First-principles data

- TiPt2 (space group Immm): r2SCAN meta-GGA bulk modulus B 234 GPa
- CaLa2Zn3 (space group P4/mmm): HSE06 hybrid DFT bulk modulus B 40 GPa
- TiPd5Hg2 (space group P4/mmm): r2SCAN meta-GGA bulk modulus B 156 GPa
- TiMo2Al (space group F-43m): r2SCAN meta-GGA bulk modulus B 193 GPa
- LiBa4Sb3O12 (space group Im-3m): r2SCAN meta-GGA bulk modulus B 119 GPa
- Ca4Pt (space group I41/amd): r2SCAN meta-GGA bulk modulus B 28 GPa
- LiSiAsO5 (space group P321): r2SCAN meta-GGA bulk modulus B 136 GPa
- C15H13N3O2 (space group P-1): r²SCAN+rVV10 bulk modulus B 12 GPa
- Na2Ge2O5 (space group P21/c): r2SCAN meta-GGA bulk modulus B 42 GPa
- Si2C2H3Cl5 (space group P-1): r2SCAN meta-GGA bulk modulus B 5 GPa
- LiTi4N5 (space group I4/m): r2SCAN meta-GGA bulk modulus B 262 GPa
- Ti4VFe5 (space group P4/mmm): r2SCAN meta-GGA bulk modulus B 89 GPa
- MgRhIn (space group P42/mmc): r2SCAN meta-GGA bulk modulus B 96 GPa
- Ca4Mg3Ga (space group P4/mmm): r2SCAN meta-GGA bulk modulus B 30 GPa
- Fe5IrSi2 (space group R3m): r2SCAN meta-GGA bulk modulus B 207 GPa
- Cd2SiO4 (space group Fd-3m): r2SCAN meta-GGA bulk modulus B 176 GPa; vs experiment: Cd2SiO4 (thenardite structure, Fddd): bulk modulus 119.5 GPa (high-pressure structure refinement)
- LaCuO3 (space group R-3c): r2SCAN meta-GGA bulk modulus B 176 GPa
- SrPd2As2 (space group I4/mmm): DFT (PBEsol) bulk modulus B 92 GPa
- IrCu3Al6 (space group P3m1): r2SCAN meta-GGA bulk modulus B 130 GPa
- Cs2TlBiSe3 (space group P213): r²SCAN+rVV10 bulk modulus B 11 GPa
- MgAg3In3 (space group R3m): r2SCAN meta-GGA bulk modulus B 62 GPa
- Fe5GeB2 (space group I4/mcm): r2SCAN meta-GGA bulk modulus B 196 GPa
- LiCu3TiTe4 (space group P-43m): HSEsol+SOC bulk modulus B 41 GPa
- V3C2Si (space group P63/mmc): DFT (PBEsol) bulk modulus B 240 GPa
- Ti2Ir (space group I4/mmm): DFT (PBEsol) bulk modulus B 197 GPa
- TiMoAs (space group P-62m): r2SCAN meta-GGA bulk modulus B 196 GPa
- Cs3BiS4 (space group Pnma): r²SCAN+rVV10 bulk modulus B 16 GPa
- CoGaGe2 (space group Cmcm): r2SCAN meta-GGA bulk modulus B 118 GPa
- Ru3GaC (space group Pm-3m): SOGGA bulk modulus B 286 GPa
- C5H8CuO5 (space group P21/c): r²SCAN+rVV10 bulk modulus B 25 GPa
- VWS3Se (space group P3m1): rVV10 bulk modulus B 53 GPa
- Y6CoSe5 (space group C2/m): r2SCAN meta-GGA bulk modulus B 67 GPa